First-principles data

cubic RuCuTi2 (space group Fm-3m, no. 225) by LDA -> min. optical phonon freq. at Γ (imag. as negative) 146.2 cm-1, isotropically averaged linear thermal expansion coefficient (TEC) at 300 K 9.144 ×10⁻⁶ K⁻¹, Grüneisen parameter at 300 K 1.912, Cp(300 K) 96.76 J/(mol K), absolute entropy at 298.15 K 127.72 J/(mol K)
rhombohedral ZnMnF6 (space group R-3, no. 148) by r2SCAN+U -> constant-volume heat capacity (Cv, 50 K) 26.4 J/(mol K), constant-volume heat capacity (Cv, 100 K) 72.8 J/(mol K), constant-volume heat capacity (Cv, 200 K) 132.0 J/(mol K), constant-volume heat capacity (Cv, 298 K) 160.8 J/(mol K), constant-volume heat capacity (Cv, 600 K) 188.0 J/(mol K), constant-volume heat capacity (Cv, 1000 K) 195.2 J/(mol K)
tetragonal ThPt2 (space group I4/mmm, no. 139) by r2SCAN -> convex hull distance ΔE_hull 0.0 meV per atom, atomization energy per atom 7.09 eV atom⁻¹, total density of states (TDOS) at EF 0.29 per eV per atom, bare electronic specific heat coefficient γ 2.07 mJ/(mol K²), mass density 16.35 g cm⁻³, formation energy with SOC -1.301 eV atom⁻¹
TiWAl (space group P63/mmc) by PBEsol+DMFT -> Sommerfeld coefficient γ 3.684 mJ/(mol K²)
ZrRhIn (space group P-62m) by a learned potential, harmonic, at constant volume, without any electrons' part, on a structure that the potential relaxed and DFT didn't -> harmonic heat capacity at 298 K by a learned potential 71.7 J/(mol K)
orthorhombic Mg2RuZn (space group Imm2, no. 44) by r2SCAN -> convex hull distance ΔE_hull 104 meV per atom, atomization energy per atom 2.87 eV atom⁻¹, total density of states (TDOS) at EF 0.46 per eV per atom, bare electronic specific heat coefficient γ 4.28 mJ/(mol K²), mass density 5.70 g cm⁻³
amorphous (La2O3)0.156(TeO2)0.844 by r2SCAN+rVV10 (remark: a learned potential made the glass) -> S_vib(300 K) 3.05 k_B per atom, zero-point energy 58.7 meV per atom
orthorhombic HfZr2CoCu2Al3 (space group Amm2, no. 38) by r2SCAN -> convex hull distance ΔE_hull 4 meV per atom, atomization energy per atom 5.06 eV atom⁻¹, total density of states (TDOS) at EF 0.69 per eV per atom, bare electronic specific heat coefficient γ 14.58 mJ/(mol K²), mass density 7.20 g cm⁻³, formation energy with SOC -0.498 eV atom⁻¹